{"compound": "KZn2(BO3)Cl2", "space_group": "R32", "system": "Li on Zn's site", "method": "r²SCAN with HSE06 band edges", "remark": "further charges may be stable", "(-/0) CTL above the VBM [eV]": 1.71, "(-/0) CTL below the CBM [eV]": 3.88}
{"compound": "Li2O", "space_group": "Fm-3m", "system": "S on O's site", "method": "r²SCAN with HSE06 band edges", "(0/+) CTL above the VBM [eV]": 1.12, "(0/+) CTL below the CBM [eV]": 5.53}
{"compound": "BeCdSn2As4", "space_group": "#82", "system": "Al_Sn center, site 2d at 0 0.5 0.75", "method": "HSE06", "(-/0) CTL above the VBM [eV]": 0.02, "(-/0) CTL below the CBM [eV]": 0.81}
{"compound": "ordered In0.5Al0.5N", "space_group": "#33", "system": "H_i center", "method": "DD-RSH-CAM", "(0/+) CTL above the VBM [eV]": 3.15, "(0/+) CTL below the CBM [eV]": 0.03}
{"compound": "Si", "system": "In_Si–Cu_i center", "method": "r2SCAN", "remark": "at or just beyond a band edge in HSE06", "(0/+) CTL above the VBM [eV]": -0.09}
{"compound": "NaHf2(AsO4)3", "space_group": "#167", "system": "H_i center", "method": "HSE06", "(-/+) CTL above the VBM [eV]": 3.75, "(-/+) CTL below the CBM [eV]": 2.45}
{"compound": "BaAu2SnS4", "space_group": "#20", "system": "H_i center", "method": "r²SCAN+rVV10 with HSE06 band edges", "(0/+) CTL above the VBM [eV]": 0.80, "(0/+) CTL below the CBM [eV]": 0.68, "(-/0) CTL above the VBM [eV]": 1.05, "(-/0) CTL below the CBM [eV]": 0.43}
{"compound": "4H-SiC", "system": "P_C–C_i center", "method": "r2SCAN", "(+/2+) CTL above the VBM [eV]": 0.86}